Calculated properties

PET-MAD, on structures that it relaxed and DFT didn't gives the (210) surface of Mg2Hg intermetallic (space group Pnma) (remark: on (210), next to Mg) a dissociative adsorption barrier of gas-phase H2 (MLIP, on MLIP-relaxed structures) of 0.77 eV, a transition-state energy for H2 dissociation (MLIP energies and geometries) of 0.77 eV and a MLIP energy of adjacent coadsorbed H2 fragments (MLIP-relaxed structures) of -0.39 eV.